Calculated properties

MgMo2O4 (Fd-3m)
functional: r²SCAN+U
MFP above which phonons contribute half of κL at 300 K from the Boltzmann transport equation with r²SCAN+U: 166.7 nm
relative weight of four-phonon processes in the scattering of heat-conducting phonons at 300 K (r2SCAN+U Boltzmann transport): 19.5 %